Q: What does DFT-r2SCAN give for Ni1 Si2 Y1 (Cmcm)?
A: The unit cell volume is 260.6 Å³ and the number of formula units Z is 4.

Task: estimate the GAM result for Al1 As1 In1 Sb1 (P3m1).
Answer: unit cell volume 123.6 Å³ and number of formula units Z 1

Q: What does PET-OMat-S (machine-learned potential) give for C1 Ni1 (Cmcm)?
A: The unit cell volume (Z = 4) is 66.06 Å³ and the volume per atom is 8.257 Å³.

Task: estimate the DFT-r2SCAN result for Na3LiPd2H9 (P-3m1).
Answer: unit cell volume 141.3 Å³ and number of formula units Z 1

Task: estimate the rev-vdW-DF2 result for Bi2Sb2C3H6Te5Cl2 (P1).
Answer: unit cell volume (Z = 2) 896.0 Å³

Task: estimate the r2SCAN+rVV10 result for simple cubic Bi (Pm-3m).
Answer: unit cell volume 33.81 Å³ and number of atoms in the cell 1

Q: What does DFT-r2SCAN give for C1 Si3 (P-3m1)?
A: The unit cell volume is 117.7 Å³, the number of formula units Z is 2 and the volume per atom is 14.72 Å³.

Task: estimate the DFT-r2SCAN result for Bi2 O3 (R3).
Answer: unit cell volume (hexagonal axes, Z = 9) 1429 Å³ and volume per atom 31.75 Å³

Q: What does DFT-r2SCAN give for Hf1 N3 V1 W1 (Imm2)?
A: The unit cell volume (12 atoms) is 125.4 Å³.

Q: What does PET-MAD-S 1.6+D3(BJ) (machine-learned potential) give for F6 K2 Pt1 (P-3m1)?
A: The unit cell volume (9 atoms) is 128.6 Å³.

Q: What does DFT-r2SCAN give for ordered Ga0.5Al0.5N (P3m1)?
A: The unit cell volume is 43.60 Å³, the number of atoms in the cell is 4 and the volume per atom is 10.90 Å³.

Task: estimate the DFT-r2SCAN result for Mg1 Pd6 Te1 (P4/mmm).
Answer: unit cell volume (8 atoms) 126.6 Å³ and volume per atom 15.83 Å³

Task: estimate the r2SCAN+U result for Ni1 O9 Se3 Sr2 (P-1).
Answer: unit cell volume 450.0 Å³ and number of formula units Z 2

Task: estimate the r2SCAN+rVV10 result for C12H18O2S (P-1).
Answer: unit cell volume 539.9 Å³ and number of formula units Z 2

Task: estimate the DFT-r2SCAN result for In1 Pd1 Th1 (P-62m).
Answer: unit cell volume (Z = 3) 210.0 Å³

Q: What does DFT-r2SCAN give for NaYBi2O6 (R3)?
A: The unit cell volume (hexagonal axes, 30 atoms) is 447.4 Å³.

Q: What does r2SCAN+rVV10 give for K2 Pt3 Te4 (Fmmm)?
A: The unit cell volume is 1056 Å³, the number of atoms in the cell is 36 and the volume per atom is 29.32 Å³.

Task: estimate the DFT (LDA) result for Ag2 Cu1 La1 (F-43m).
Answer: unit cell volume (16 atoms) 315.2 Å³

Q: What does DFT-r2SCAN give for Cu4 Ga1 Zr2 (R-3m)?
A: The unit cell volume (hexagonal axes, 21 atoms) is 321.3 Å³.

Q: What does DFT-PBEsol give for Mg1 O2 Zn1 (P3m1)?
A: The unit cell volume is 47.43 Å³ and the number of formula units Z is 1.

Q: What does DFT (LDA) give for Cr1 Ge1 Te3 (R-3)?
A: The unit cell volume (hexagonal axes) is 797.7 Å³ and the number of formula units Z is 6.

Task: estimate the DFT-PBEsol result for C1 O6 Si2 (C222).
Answer: unit cell volume (Z = 2) 209.7 Å³

Task: estimate the DFT-r2SCAN result for N1 P1 Y10 (P2/m).
Answer: unit cell volume 351.2 Å³ and number of formula units Z 1

Task: estimate the DFT-HSE06 result for Cu3 O2 S2 Sr1 (Amm2) (remark: doubtful: it relaxed to a cell whose proportions differ from the given one's by over 8%).
Answer: unit cell volume 276.7 Å³ and number of formula units Z 2